Computed values

crystal  symmetry  method  result
LuPaRh2  Fm-3m  r²SCAN  unit-cell volume 315.2 Å³; number of formula units Z 4; volume per atom 19.70 Å³
MgCu2SnTe4  No. 111  PET-OMat-S (machine-learned potential)  volume of the unit cell 245.5 Å³; number of formula units Z 1